First-principles data

DFT-r2SCAN run on Na3HfF7 (Cm) finished: E_hull = 15 meV per atom, E_coh = 4.96 eV/atom, mass per unit volume = 4.22 g/cm3, formation energy with SOC = -3.529 eV/atom
RPA+ on r²SCAN's orbitals run on Si3N4, Pd migration by the interstitial mechanism, β-phase, charge 0 (remark: this method missed its lab check) finished: migration barrier along [0 0 1] = 0.23 eV
DFT-r2SCAN run on monoclinic Cu2AsO4Cl (P2_1/m, #11) finished: E_hull = 34 meV per atom, E_coh = 3.90 eV/atom, mass per unit volume = 4.46 g/cm3
r²SCAN + spin-orbit coupling run on monoclinic C8H6Br2HgN4 (P2_1/c, #14), holes finished: peak thermoelectric power factor per relaxation time at room temperature = 11 ×10¹⁰ W/(m K² s), peak thermoelectric power factor per relaxation time at 600 K = 23 ×10¹⁰ W/(m K² s), peak thermoelectric power factor per relaxation time at 900 K = 27 ×10¹⁰ W/(m K² s)
DFT-r2SCAN run on SrCa2PbTe2Se2 (P2/m) finished: E_f = -1.70 eV/atom
HSE06 + spin-orbit coupling run on tetragonal Sn2MgLa (I-42m, #121), CB electrons finished: Seebeck coefficient S at T = 600 K and doping concentration 1e+18 cm⁻³ = 4 uV/K, Seebeck coefficient S at T = 600 K and doping concentration 1e+19 cm⁻³ = 3 uV/K, Seebeck coefficient S at T = 600 K and doping concentration 1e+20 cm⁻³ = 2 uV/K, Seebeck coefficient S at T = 600 K and doping concentration 1e+21 cm⁻³ = 1 uV/K
MS1 run on orthorhombic CdBaCs2As2 (Pccm, #49) (remark: doubtful: it includes the strain energy of another functional's geometry) finished: ΔE vs. P-4m2 order = 3.578 meV per atom
DFT-r2SCAN run on orthorhombic ZnPdIr8B6 (Pmmm, #47) finished: average QTAIM charge of Ir = -0.30 e, average QTAIM charge of Pd = 0.03 e, average QTAIM charge of Zn = 0.62 e, average QTAIM charge of B = 0.29 e
r²SCAN+rVV10 run on tetragonal HfO2(101) on top of Ir(111) (remark: this method missed its lab check) finished: film material's bulk k-value (static, out-of-plane) = 66.3, bulk-crystal electronic permittivity of the film material in the film's out-of-plane direction = 4.78
DFT-HSE06 run on zinc-blende GaSb (F-43m, #216) finished: atomic volume = 28.9 Å^3/atom
HSE06 + spin-orbit coupling run on hexagonal Mo3InSe3 (P6_3/m, #176), holes finished: peak thermoelectric power factor per relaxation time at 600 K = 0.65 ×10¹⁰ W/(m K² s), peak thermoelectric power factor per relaxation time at 900 K = 0.090 ×10¹⁰ W/(m K² s)
DFT-r2SCAN run on orthorhombic PtLa5Ge2 (Pbam, #55) finished: La 5d electron count per atom (filled states) = 2.1, occupied La 5d band center relative to the Fermi level = -1.72 eV, La 4f electron count per atom (filled states) = 0.2, occupied La 4f band center relative to the Fermi level = -1.54 eV, Pt 5d electron count per atom (filled states) = 8.7, occupied Pt 5d band center relative to the Fermi level = -3.84 eV
DFT-r2SCAN run on monoclinic EuSr3N2Cl2 (Cm, #8) finished: μ_0M_s = 0.45 T
DFT-r2SCAN run on hexagonal Al5InSr3Ba2 (P-6m2, #187) finished: density of electronic states at ε_F = 0.65 per eV per atom
RS-DDH run on rhombohedral Cu2TeBr6 (R-3, #148) finished: calculated energy gap = 2.17 eV
DFT-HSE06 run on KCaUCl6 (P-31c) finished: calculated energy gap = 3.33 eV